{"compound": "alpha-quartz SiO2", "space_group": "P3221", "method": "r²SCAN", "per-axis u_rms of O at T = 0 K [pm]": 5.9, "per-axis u_rms of O at T = 300 K [pm]": 10.0, "per-axis u_rms of Si at T = 0 K [pm]": 4.2, "per-axis u_rms of Si at T = 300 K [pm]": 7.1}
{"compound": "tetragonal Zn₂SnSiAs₄", "space_group": "I4̄, tetragonal", "method": "r²SCAN", "per-axis u_rms of Sn at T = 0 K [pm]": 3.8, "per-axis u_rms of Sn at T = 300 K [pm]": 9.1}
{"compound": "PtS", "space_group": "P42/mmc", "method": "r²SCAN", "per-axis u_rms of S at T = 0 K [pm]": 4.1, "per-axis u_rms of S at T = 300 K [pm]": 7.1, "per-axis u_rms of Pt at T = 0 K [pm]": 3.0, "per-axis u_rms of Pt at T = 300 K [pm]": 7.2}
{"compound": "orthorhombic ScAlN₂", "space_group": "Pmc2₁, orthorhombic", "method": "r²SCAN", "per-axis u_rms of N at T = 0 K [pm]": 5.2, "per-axis u_rms of N at T = 300 K [pm]": 7.0, "per-axis u_rms of Al at T = 0 K [pm]": 4.4, "per-axis u_rms of Al at T = 300 K [pm]": 6.4, "per-axis u_rms of Sc at T = 0 K [pm]": 4.0, "per-axis u_rms of Sc at T = 300 K [pm]": 6.6}